Simulation summary

the study of a defect (r2SCAN+rVV10, against HSE06's band edges) gives Na on Sr's site in Sr2NI [R-3m] a defect formation energy for a midgap Fermi level, minimized over the allowed atomic chemical potentials of 1.15 eV and a defect luminescence band maximum of 1.71 eV.

vdW-DF3-opt2 predicts that SrAgBr [P4/nmm] has a V/N of 27 Å³ per atom.

PBEsol on HSE06 bands + spin-orbit coupling gives rock-salt MgO (at 9 GPa) a 300 K electron mobility averaged over x, y and z of 334.5 cm² V⁻¹ s⁻¹. As measured, MgO (Fm-3m) at ambient pressure has an electron mobility of 10 cm²/(V s).

PBEsol+DMFT at 600 K predicts that SrMn2Sb2 [I4/mmm] (double counting: following, kelvin: 600) has a relative DMFT spectral weight of the magnetic ions at the poorer gap edge (taken as 0 for no gap or a gap set by a wide band) of 16 %.

r²SCAN gives CMoW [I-4m2, tetragonal] a min. optical phonon freq. at Γ (imag. as negative) of 128.0 cm-1.

LDA predicts that BGaP2 [P3m1, trigonal] (+1.2% biaxial strain in the (0001) plane) (remark: doubtful: the gap is so narrow that the bands may be inverted) has an orientationally averaged effective hole mass (harmonic average) of 0.318 m_e.

r²SCAN predicts that CaNb2Se6W [P-62m, hexagonal] has a total magnetic moment per atom of 0.0 μB per atom.

PBEsol predicts that C2TaV [R-3m, rhombohedral] (wavelength: 633, thickness: 10) has a plasma energy (minimum over polarisation directions) of 4.98 eV, an ω_p,mid/ω_p,max (principal values) of 1, a spectral reflectance at 633 nm of 48 %, a plasmonic quality factor −ε_1/ε_2 at 633 nm of 0.00, a lightness L* of 74 and an a* of 0.00.

r2SCAN+U gives Cl6PbRb2 [Fm-3m, cubic] a ΔE_f of -1.5 eV atom⁻¹. As measured, it has a formation enthalpy of -1293 kJ/mol, or -1.489 eV/atom (single crystal, 298 K).

rSCAN gives diamond cubic Si [Fd-3m] an E − E_lonsdaleite of -13.04 meV atom⁻¹.

r2SCAN+rVV10 gives TlCuP2S6 [R3] a ρ of 4.05 g cm⁻³, a ΔE vs. competing phases of 59 meV atom⁻¹ and a crystal binding energy relative to isolated atoms of 3.51 eV atom⁻¹.

SCAN gives ordered CaTe0.5S0.5 [P4/mmm, tetragonal] a V/N of 28 Å³ per atom.

r2SCAN+rVV10 predicts that As2Na2Si [Ibam, orthorhombic] has a calculated E_gap of 0.9 eV.

r²SCAN predicts that half-Heusler NiSbSc (at 2.5 GPa) has an orientationally averaged effective hole mass (harmonic average) of 0.326 m_e.

r²SCAN predicts that Bi2Se6SnTl2 [P-31m, trigonal] has a V/N of 31 Å³ per atom.

PBEsol gives Ru4Sc3Ti [Im-3m, cubic] a shear modulus (VRH average) of 76.16 GPa, a Young's modulus (Voigt–Reuss–Hill average) of 199.6 GPa, a highest phonon frequency at q = 0 for the cell used in the calculation of 291.8 cm-1, a ScRu–TiRu mixing energy (Pm-3m endmembers as reference) of 7.364 meV atom⁻¹, a VRH Poisson's ratio of 0.310 and a polycrystalline longitudinal sound velocity of 5.914 km/s.